Simulation summary

CaYbH2Cl2 (P4mm) / r2SCAN / vibrational entropy (50 K) 15.6 J/(mol K) / vibrational entropy (100 K) 51.0 J/(mol K) / vibrational entropy (200 K) 106.8 J/(mol K) / vibrational entropy (298 K) 146.4 J/(mol K) / vibrational entropy (600 K) 229.8 J/(mol K) / vibrational entropy (1000 K) 300.0 J/(mol K)
Ba4 Bi1 Ga1 (C2/c) / r2SCAN / energy above hull 41 meV/atom / cohesive energy 2.85 eV/atom / states at Fermi level 0.40 per eV per atom / unenhanced Sommerfeld coefficient 5.64 mJ/(mol K²) / density 4.92 g/cm³ / formation energy with spin-orbit coupling -0.628 eV/atom